Q: What does r2SCAN+U give for NiHf(BO3)2 (P2/c)?
A: The formation enthalpy is -2.72 eV per atom.

Task: estimate the DFT-r2SCAN result for SrAg2Al (Pnma).
Answer: formation enthalpy -0.26 eV per atom

Task: estimate the revPBE+D3 result for ilmenite nickel titanate (R-3) (remark: D3 may have made this false).
Answer: formation enthalpy -1.99 eV per atom
Experiment gives it a formation enthalpy of -1201 kJ/mol (298 K).

Q: What does r2SCAN+rVV10 give for Tl5Bi3O (I4/mcm)?
A: The formation enthalpy is -0.13 eV per atom.

Q: What does r2SCAN+rVV10 give for KSn2Se4 (Cm)?
A: The formation enthalpy is -0.70 eV per atom.

Q: What does DFT-r2SCAN give for Sc3Ru3GeP2 (P-62m)?
A: The formation enthalpy is -1.16 eV per atom.

Q: What does DFT-r2SCAN give for Ag2HgGeTe4 (I-42m)?
A: The formation enthalpy is -0.12 eV per atom.

Task: estimate the r2SCAN-L result for TiIrAl3 (P3m1).
Answer: formation enthalpy -0.53 eV per atom

Task: estimate the r2SCAN+rVV10 result for NaOsH2Br8 (C2/m).
Answer: formation enthalpy -0.49 eV per atom

Q: What does DFT-r2SCAN give for Y2Rh5Zn2Ga (P4/mbm)?
A: The formation enthalpy is -0.66 eV per atom.

Q: What does r2SCAN0 give for cristobalite-type BPO4 (I-4)?
A: The formation enthalpy is -2.56 eV per atom.

Task: estimate the DFT-r2SCAN result for Ti5Co6Zn (Immm).
Answer: formation enthalpy -0.38 eV per atom